InPdLa₄ (No. 216) by DFT (r2SCAN) → La 5d orbital occupancy per atom 2.2, E_F-referenced center of mass of the occupied La 5d partial DOS -1.31 eV, La 4f orbital occupancy per atom 0.1, E_F-referenced center of mass of the occupied La 4f partial DOS -1.26 eV, Pd 4d orbital occupancy per atom 9.1, E_F-referenced center of mass of the occupied Pd 4d partial DOS -3.65 eV
UAsTe (No. 139) by DFT (r2SCAN) → U 6d orbital occupancy per atom 2.5, U 5f orbital occupancy per atom 3.0, E_F-referenced center of mass of the occupied U 5f partial DOS -0.60 eV, As 4s orbital occupancy per atom 1.6, E_F-referenced center of mass of the occupied As 4s partial DOS -10.77 eV, As 4p orbital occupancy per atom 3.2
Mo₁₆GdO₄₄ (No. 1) by r²SCAN+U → O 2p orbital occupancy per atom 4.8, mean energy of the filled oxygen 2p states measured from the valence band edge -4.45 eV
PaAcNa₂Se₄ (No. 10) by r²SCAN+rVV10 → Ac 6d orbital occupancy per atom 1.9, Ac 5f orbital occupancy per atom 0.4, E_F-referenced center of mass of the occupied Ac 5f partial DOS -3.55 eV, Pa 6d orbital occupancy per atom 2.3, Pa 5f orbital occupancy per atom 1.9, E_F-referenced center of mass of the occupied Pa 5f partial DOS -0.80 eV
Al₃Rh₂NiZrHf₂ (No. 38) by DFT (r2SCAN) → Rh 4d orbital occupancy per atom 8.3, E_F-referenced center of mass of the occupied Rh 4d partial DOS -3.19 eV, Al 3p orbital occupancy per atom 2.4, E_F-referenced center of mass of the occupied Al 3p partial DOS -3.09 eV
UNa₂O₄ (No. 56) by DFT (r2SCAN) → U 6d orbital occupancy per atom 1.8, mean energy of the filled uranium 6d states measured from the valence band edge -3.22 eV, U 5f orbital occupancy per atom 2.5, mean energy of the filled uranium 5f states measured from the valence band edge -1.83 eV, O 2p orbital occupancy per atom 4.7, mean energy of the filled oxygen 2p states measured from the valence band edge -2.07 eV
RuLi₄H₆ (No. 167) by DFT (r2SCAN) → Ru 4d orbital occupancy per atom 7.8, mean energy of the filled ruthenium 4d states measured from the valence band edge -0.97 eV, H 1s orbital occupancy per atom 1.3, mean energy of the filled hydrogen 1s states measured from the valence band edge -3.09 eV
Al₃LuCaO₇ (No. 4) by DFT (r2SCAN) → Lu 5d orbital occupancy per atom 1.1, mean energy of the filled lutetium 5d states measured from the valence band edge -2.32 eV, Lu 4f orbital occupancy per atom 14, mean energy of the filled lutetium 4f states measured from the valence band edge -1.81 eV, Al 3p orbital occupancy per atom 0.7, mean energy of the filled aluminum 3p states measured from the valence band edge -3.05 eV
FeP₂O₇ (No. 9) by r²SCAN+U → Fe 3d orbital occupancy per atom 5.6, mean energy of the filled iron 3d states measured from the valence band edge -5.57 eV, P 3p orbital occupancy per atom 1.1, mean energy of the filled phosphorus 3p states measured from the valence band edge -5.23 eV, O 2p orbital occupancy per atom 5.0, mean energy of the filled oxygen 2p states measured from the valence band edge -2.86 eV
LaYRh (P21/c) by DFT (r2SCAN) → Rh 4d orbital occupancy per atom 8.4, E_F-referenced center of mass of the occupied Rh 4d partial DOS -2.90 eV
Mg2ZrS4 (Cmcm) by DFT (r2SCAN) → Zr 4d orbital occupancy per atom 2.5, S 3p orbital occupancy per atom 5.1, mean energy of the filled sulfur 3p states measured from the valence band edge -2.79 eV
BiGaBa₄ (No. 15) by DFT (r2SCAN) → Ba 5p orbital occupancy per atom 6.0, E_F-referenced center of mass of the occupied Ba 5p partial DOS -14.50 eV, Ga 4s orbital occupancy per atom 1.7, E_F-referenced center of mass of the occupied Ga 4s partial DOS -5.30 eV, Ga 4p orbital occupancy per atom 3.4, E_F-referenced center of mass of the occupied Ga 4p partial DOS -0.62 eV
Ni2AuSn4 (R-3m) by DFT (r2SCAN) → Sn 5p orbital occupancy per atom 2.7, E_F-referenced center of mass of the occupied Sn 5p partial DOS -3.75 eV
YOsPO (P4/nmm) by DFT (r2SCAN) → Y 4d orbital occupancy per atom 1.4, E_F-referenced center of mass of the occupied Y 4d partial DOS -4.51 eV, Os 5d orbital occupancy per atom 7.2, E_F-referenced center of mass of the occupied Os 5d partial DOS -3.09 eV, P 3p orbital occupancy per atom 3.4, E_F-referenced center of mass of the occupied P 3p partial DOS -4.78 eV
Ba4AuI2Br (P2/m) by r²SCAN+rVV10 → Ba 5p orbital occupancy per atom 6.0, E_F-referenced center of mass of the occupied Ba 5p partial DOS -14.88 eV, Au 5d orbital occupancy per atom 9.8, E_F-referenced center of mass of the occupied Au 5d partial DOS -4.69 eV, I 5p orbital occupancy per atom 5.7, E_F-referenced center of mass of the occupied I 5p partial DOS -5.40 eV
AlOF (P21/c) by DFT (r2SCAN) → Al 3p orbital occupancy per atom 0.6, mean energy of the filled aluminum 3p states measured from the valence band edge -3.82 eV, O 2p orbital occupancy per atom 5.2, mean energy of the filled oxygen 2p states measured from the valence band edge -2.08 eV, F 2p orbital occupancy per atom 5.7, mean energy of the filled fluorine 2p states measured from the valence band edge -4.17 eV
VInSr₂O₆ (No. 225) by DFT (r2SCAN) → In 5s orbital occupancy per atom 0.5, mean energy of the filled indium 5s states measured from the valence band edge -5.82 eV, In 5p orbital occupancy per atom 0.7, mean energy of the filled indium 5p states measured from the valence band edge -3.63 eV, V 3d orbital occupancy per atom 2.8, mean energy of the filled vanadium 3d states measured from the valence band edge -3.77 eV
CuNi₃Y₃ (No. 63) by DFT (r2SCAN) → Y 4d orbital occupancy per atom 2.2, E_F-referenced center of mass of the occupied Y 4d partial DOS -2.17 eV, Ni 3d orbital occupancy per atom 8.9, E_F-referenced center of mass of the occupied Ni 3d partial DOS -1.93 eV, Cu 3d orbital occupancy per atom 9.7, E_F-referenced center of mass of the occupied Cu 3d partial DOS -3.10 eV
PaCsSe₂Cl (No. 11) by r²SCAN+rVV10 → Cs 5p orbital occupancy per atom 6.0, mean energy of the filled cesium 5p states measured from the valence band edge -9.13 eV, Pa 6d orbital occupancy per atom 2.3, Pa 5f orbital occupancy per atom 1.8, mean energy of the filled protactinium 5f states measured from the valence band edge -1.05 eV, Se 4p orbital occupancy per atom 4.6
BiFr₄Br (No. 15) by r²SCAN+rVV10 → Bi 6s orbital occupancy per atom 1.9, E_F-referenced center of mass of the occupied Bi 6s partial DOS -9.07 eV, Bi 6p orbital occupancy per atom 4.6, E_F-referenced center of mass of the occupied Bi 6p partial DOS -0.34 eV, Br 4p orbital occupancy per atom 5.8, E_F-referenced center of mass of the occupied Br 4p partial DOS -4.04 eV
Li₆NBr₃ (No. 14) by DFT (r2SCAN) → N 2p orbital occupancy per atom 5.1, mean energy of the filled nitrogen 2p states measured from the valence band edge -0.19 eV, Br 4p orbital occupancy per atom 5.7, mean energy of the filled bromine 4p states measured from the valence band edge -3.65 eV
La2NiGeO6 (C2/m) by r²SCAN+U → La 5d orbital occupancy per atom 1.1, mean energy of the filled lanthanum 5d states measured from the valence band edge -2.87 eV, La 4f orbital occupancy per atom 0.2, mean energy of the filled lanthanum 4f states measured from the valence band edge -2.00 eV, Ni 3d orbital occupancy per atom 8.2, mean energy of the filled nickel 3d states measured from the valence band edge -2.64 eV
Ga₄Zn (No. 123) by DFT (r2SCAN) → Zn 3d orbital occupancy per atom 9.9, E_F-referenced center of mass of the occupied Zn 3d partial DOS -8.10 eV, Ga 4s orbital occupancy per atom 1.2, E_F-referenced center of mass of the occupied Ga 4s partial DOS -6.05 eV, Ga 4p orbital occupancy per atom 2.1, E_F-referenced center of mass of the occupied Ga 4p partial DOS -3.72 eV
RbSe₆ (No. 15) by r²SCAN+rVV10 → Rb 4p orbital occupancy per atom 6.0, E_F-referenced center of mass of the occupied Rb 4p partial DOS -11.22 eV, Se 4p orbital occupancy per atom 4.2, E_F-referenced center of mass of the occupied Se 4p partial DOS -3.63 eV